DFT results

Compound	Symmetry	Case	Functional	Remark	Result	measured
rhombohedral Sc<sub>2</sub>Sr<sub>2</sub>O<sub>5</sub>	R-3m, rhombohedral	-	r²SCAN+rVV10	-	density 4.75 g/cm³; cohesive energy 6.30 eV/atom	-
cubic Bi<sub>3</sub>Ir<sub>4</sub>Hf<sub>4</sub>Sb	P-43m, cubic	-	r²SCAN+rVV10	-	volume 21.5 Å³ per atom	-
tetragonal NaK<sub>2</sub>PO<sub>4</sub>	I-4, tetragonal	-	r2SCAN	-	field gradient Vzz (Na) 2.11 ×10²¹ V/m²; field gradient's asymmetry (Na) 0.00; quadrupole coupling size (Na) 5.30 MHz; highest NQR line (Na) 2.65 MHz; field gradient Vzz (P) 0.37 ×10²¹ V/m²; field gradient's asymmetry (P) 0.00	-
tetragonal Au<sub>2</sub>Sr<sub>5</sub>O<sub>8</sub>	I4/mmm, tetragonal	-	r2SCAN	-	rms displacement at 298 K (Sr, c) 0.090 Å; rms displacement at 298 K (Sr, perpendicular to c) 0.090 Å; rms displacement at 298 K (Au, c) 0.073 Å; rms displacement at 298 K (Au, perpendicular to c) 0.069 Å; rms displacement at 298 K (O, c) 0.095 Å; rms displacement at 298 K (O, perpendicular to c) 0.089 Å	-
rhombohedral BaB<sub>2</sub>GeO<sub>6</sub>	R-3, rhombohedral	[0001] axis strained uniaxially by -1.5%	PBEsol	-	static dielectric constant 10.6	-
triclinic Al<sub>3</sub>Ag	P-1, triclinic	-	r2SCAN	-	interband ε2 (0.5 eV) 178; interband ε2 (0.75 eV) 91; interband ε2 (1 eV) 53; interband ε2 (1.25 eV) 36; interband ε2 (1.5 eV) 27; interband ε2 (2 eV) 23	-
Hg2NiTeO6	R-3	-	r²SCAN+U	-	mean spins with what they induce (Ni) 2 μB	-
trigonal InCoNaF<sub>6</sub>	P-31c, trigonal	-	r²SCAN+U	-	electron density of states mass 0.50 m_e; effective density of conduction states at 300 K 8.9e+18 per cm³; distance to the next conduction band of its spin 0.44 eV; distance to the conduction bottom of the other spin 0.02 eV; hole density of states mass 30 m_e; effective density of valence states at 300 K 4.2e+21 per cm³	-
YIr3Al2	P6/mmm	-	r2SCAN	-	reflectance (450 nm) 56 %; reflectance (550 nm) 60 %; reflectance (633 nm) 56 %; reflectance (650 nm) 56 %	-
orthorhombic Cs<sub>2</sub>AsNO<sub>6</sub>	Pmm2, orthorhombic	-	G0W0+BSE	-	binding energy of the lowest direct exciton 3.698 eV; energy of the lowest bright exciton 4.973 eV; refractive index at 589 nm with excitons 1.603	-
CaHg(CO3)2	R-3	-	r2SCAN	-	shear modulus 21 GPa; Young's modulus 58 GPa	-
C5H9N2O8Tm	C2221	-	r²SCAN+rVV10	-	bulk modulus 49 GPa	-
triclinic C<sub>10</sub>H<sub>10</sub>O<sub>3</sub>	P-1, triclinic	-	r²SCAN+rVV10	-	electron mass (at 33° from the normal to the bc plane) 1.9 m_e; electron mass (at 26° from [1−1−1]) 5.8 m_e; electron mass (at 18° from c) 15 m_e	-
monoclinic ReLiBr<sub>6</sub>	C2/m, monoclinic	-	r²SCAN+rVV10	-	volume 27.1 Å³ per atom	-
BiSbSe3	C2/m	-	PET-OMAD-S (machine-learned potential)	doubtful: it relaxed to a cell whose proportions differ from the given one's by over 8%	volume 27.2 Å³ per atom	-
monoclinic HfYGe<sub>2</sub>N<sub>5</sub>	P2<sub>1</sub>/m, monoclinic	-	r2SCAN	-	density 6.71 g/cm³; cohesive energy 5.61 eV/atom	-
hexagonal BaZnBO<sub>3</sub>F	P-6, hexagonal	substitutional Si on the B site (SiB)	r²SCAN with HSE06 band edges	-	zero phonon line (hole capture at charge 0) 3.07 eV; relaxation energy (hole capture at charge 0) 1.98 eV; mean phonon energy (hole capture at charge 0) 54 meV; lower bound on the Huang Rhys factor (hole capture at charge 0) 36.9; classical barrier to nonradiative capture (hole capture at charge 0) 0.15 eV; emission peak if radiative (hole capture at charge 0) 1.09 eV	-
monoclinic Ac<sub>3</sub>Si<sub>2</sub>S<sub>8</sub>I	C2/c, monoclinic	H interstitial defect (H<sub>i</sub>), growth conditions giving the lowest defect formation energy	r²SCAN+rVV10 with HSE06 band edges	-	formation energy with Fermi level at valence band top (charge +1) -0.40 eV; formation energy with Fermi level at valence band top (charge -1) 4.51 eV	-
monoclinic TeSO<sub>4</sub>	Cc, monoclinic	-	r2SCAN	-	largest longitudinal e 4.16 C/m²; largest longitudinal d 103 pC/N; largest shear d 178 pC/N; size of hydrostatic d 51.8 pC/N; largest longitudinal g 290 mV m/N; largest thickness coupling k2 48.7 %	-
tetragonal Rh<sub>4</sub>ZrHfMg<sub>2</sub>	P4/mmm, tetragonal	-	r2SCAN	-	shear modulus 74.8 GPa; Young's modulus 195 GPa; Poisson ratio 0.31; density 9.48 g/cm³; hydrostatic bulk modulus 167 GPa; universal anisotropy index 0.00	-
orthorhombic ZrAmO<sub>3</sub>	Pnma, orthorhombic	-	r2SCAN	-	electrons per atom (filled shells, O 2p) 4.9; band centre from the valence band top (filled shells, O 2p) -5.54 eV	-
NbSe2Br2	P-1	electrons	HSE06 with spin–orbit coupling	-	Seebeck coefficient at 600 K (doping 1e+18 per cm³) -695 μV/K; Seebeck coefficient at 600 K (doping 1e+19 per cm³) -497 μV/K; Seebeck coefficient at 600 K (doping 1e+20 per cm³) -301 μV/K; Seebeck coefficient at 600 K (doping 1e+21 per cm³) -120 μV/K	-
P63/mmc Re(0001) on P21/c MoO2(10-1), fit 2	-	-	r²SCAN+rVV10	-	work of separation 3.20 J/m²; shortest distance across 2.08 Å; contact potential 0.185 eV	-
orthorhombic MgSiN<sub>2</sub>	Pna2<sub>1</sub>, orthorhombic	temperature: 300	Boltzmann equation in PET-MAD, on a structure that the potential relaxed and DFT didn't	-	mean lattice thermal conductivity at 300 K by the Boltzmann equation in a learned potential 50.10 W/(m K); lattice thermal conductivity in its best direction at 300 K by the Boltzmann equation in a learned potential 51.47 W/(m K); lattice thermal conductivity in its worst direction at 300 K by the Boltzmann equation in a learned potential 47.61 W/(m K); ratio of the best direction's lattice thermal conductivity to the worst's at 300 K by the Boltzmann equation in a learned potential 1.08; mean lattice thermal conductivity with one isotope of each element at 300 K by the Boltzmann equation in a learned potential 52.28 W/(m K); mean width of the phonons, as a share of their frequency, at 300 K by the Boltzmann equation in a learned potential 0.45 %	-
trigonal V<sub>2</sub>Sr<sub>4</sub>O<sub>9</sub>	P-3c1, trigonal	-	r2SCAN	has imaginary modes; without LO-TO splitting	highest zone-center phonon 743 cm⁻¹	-
B2 PdMn	Pm-3m, cubic	-2.4% (001) biaxial strain	PET-OMat-S (machine-learned potential)	not the ground state	energy relative to the unstrained cell -1.298 meV/atom; mean in-plane stress, positive in tension 0.273 GPa	-
MgBr<sub>2</sub>/MoTe<sub>2</sub> bilayer	-	-	HSE06 with r²SCAN's spin-orbit shift	-	calculated lower sheet's gap 1.37 eV; calculated upper sheet's gap 5.90 eV	-
monoclinic Zn<sub>2</sub>Co<sub>2</sub>La<sub>3</sub>(2 0 -1)	C2/m, monoclinic	top layer La, then LaZn	r2SCAN	-	work function 2.72 eV	-
tetragonal MnNdAsO	P4/nmm, tetragonal	-	r2SCAN	-	density 6.50 g/cm³	-
SrGd<sub>2</sub>O<sub>4</sub> (001) covered by PtTe<sub>2</sub> (0001)	-	-	r²SCAN+rVV10	this method failed a lab check: work of separation	work of separation 0.49 J/m²	-
β-NaFeO2-type ZnGeN<sub>2</sub>	-	structure relaxed at the r²SCAN level	r²SCAN with independent particles and HSE06's gap, where absorption reaches 1 per μm	-	calculated optical gap 3.31 eV	band gap = 3.2 eV
tetragonal PrSbTe	P4/nmm, tetragonal	-	r²SCAN+rVV10	-	wavelength (dip in reflectance) 570 nm; reflectance (dip in reflectance) 27 %	-